formula & space group & system & functional & remark & result & measured \\
\hline
rutile zinc fluoride & No. 136 & with r2SCAN cell and atomic positions & DFT (PBEsol) & on the structure from r²SCAN & high-frequency relative permittivity 2.61 & - \\
Nd$_{2}$NCl$_{3}$ & No. 60 & - & DFT (r2SCAN) & - & high-frequency relative permittivity 4.07; refraction index 2.02; birefringence magnitude 0.113; sub-bandgap reflectance 0.114; optical polarizability 17.6 Å³ per formula unit & - \\
zinc metagermanate (ZnGeO$_{3}$) & No. 38 & - & DFT (r2SCAN) & - & high-frequency relative permittivity 3.11; lattice contribution to the permittivity ε$_{latt}$ 3.38; refraction index 1.76; birefringence magnitude 0.157; sub-bandgap reflectance 0.076; optical polarizability 6.99 Å³ per formula unit & - \\
BaSrCoF$_{6}$ & No. 163 & - & PBEsol+U & - & high-frequency relative permittivity 2.27; refraction index 1.51; birefringence magnitude 0.030; sub-bandgap reflectance 0.041; optical polarizability 11.3 Å³ per formula unit; highest LO frequency of the IR-active modes 426 1/cm & - \\
ferroelectric lithium niobate & - & - & DFT (PBE) & - & high-frequency relative permittivity 5.24 & electronic permittivity = 4.5 (single crystal, at 1060 nm, square of refractive index at 1.06 um) \\
SrCa$_{2}$BiN & No. 123 & - & r²SCAN and r²SCAN+rVV10 & - & high-frequency relative permittivity 9.88; lattice contribution to the permittivity ε$_{latt}$ 16.9; refraction index 3.14; birefringence magnitude 0.184; sub-bandgap reflectance 0.268; optical polarizability 22.1 Å³ per formula unit & - \\
CaFeAsF & No. 129 & - & hybrid DFT (HSE06) & - & high-frequency relative permittivity 20.1; refraction index 4.48; birefringence magnitude 3.129; sub-bandgap reflectance 0.403; optical polarizability 13.6 Å³ per formula unit & - \\
Ba$_{3}$AgSbO$_{6}$ & No. 167 & - & DFT (r2SCAN) & - & high-frequency relative permittivity 4.03; lattice contribution to the permittivity ε$_{latt}$ 11.1; refraction index 2.01; birefringence magnitude 0.077; sub-bandgap reflectance 0.112; optical polarizability 22.2 Å³ per formula unit & - \\
Sr$_{4}$HfO$_{6}$ & No. 167 & - & DFT (r2SCAN) & - & high-frequency relative permittivity 3.69; lattice contribution to the permittivity ε$_{latt}$ 15.0; refraction index 1.92; birefringence magnitude 0.052; sub-bandgap reflectance 0.099; optical polarizability 19.4 Å³ per formula unit & - \\
CsNdO$_{2}$ & No. 194 & - & DFT (r2SCAN) & - & high-frequency relative permittivity 3.90; lattice contribution to the permittivity ε$_{latt}$ 14.8; refraction index 1.97; birefringence magnitude 0.079; sub-bandgap reflectance 0.107; optical polarizability 9.51 Å³ per formula unit & - \\
Li$_{3}$Nb$_{5}$O$_{14}$ & No. 146 & - & hybrid DFT (HSE06) & - & high-frequency relative permittivity 4.58; lowest Γ-point optical vibrational wavenumber 86 1/cm; frequency of the highest optical mode at the Γ point (LO–TO splitting included) 954 1/cm & - \\
Sc$_{3}$MoO$_{6}$ & No. 148 & - & hybrid DFT (HSE06) & - & high-frequency relative permittivity 4.36; refraction index 2.09; birefringence magnitude 0.011; sub-bandgap reflectance 0.124; optical polarizability 15.2 Å³ per formula unit & - \\
RbBiS$_{2}$ & No. 166 & - & r²SCAN and r²SCAN+rVV10 & - & high-frequency relative permittivity 6.88; lattice contribution to the permittivity ε$_{latt}$ 35.0; refraction index 2.62; birefringence magnitude 0.711; sub-bandgap reflectance 0.201; optical polarizability 17.9 Å³ per formula unit & - \\
RhAsP & No. 14 & - & DFT (r2SCAN) & - & high-frequency relative permittivity 21.5; lattice contribution to the permittivity ε$_{latt}$ 6.57; refraction index 4.64; birefringence magnitude 0.311; sub-bandgap reflectance 0.417; optical polarizability 10.2 Å³ per formula unit & - \\
Ca3HfZr2N6 & C2/m & - & hybrid DFT (HSE06) & - & high-frequency relative permittivity 7.42; refraction index 2.72; birefringence magnitude 0.265; sub-bandgap reflectance 0.214; optical polarizability 25.7 Å³ per formula unit & - \\
Nb2O5 & C2 & - & hybrid DFT (HSE06) & - & high-frequency relative permittivity 5.68; refraction index 2.38; birefringence magnitude 0.376; sub-bandgap reflectance 0.167; optical polarizability 11.6 Å³ per formula unit & Nb2O5 (B, C2/c): refractive index = 2.64 (at 632.8 nm) \\